{"compound": "K3Au2F9 (potassium gold fluoride)", "space_group": "C2/m", "method": "DFT-PBEsol", "unit cell volume (28 atoms) [Å³]": 514.4}
{"compound": "1T-TaSe2", "space_group": "P-3m1", "method": "r2SCAN+D3(BJ)", "unit cell volume [Å³]": 66.13, "number of atoms in the cell": 3}
{"compound": "NiSc2SiO6", "space_group": "R-3", "method": "DFT-HSE06", "unit cell volume (hexagonal axes) [Å³]": 295.3, "number of formula units Z": 3, "volume per atom [Å³]": 9.844}
{"compound": "CrNiSi2 (chromium nickel silicide)", "space_group": "C2/m", "method": "DFT-r2SCAN", "unit cell volume [Å³]": 201.1, "number of formula units Z": 4}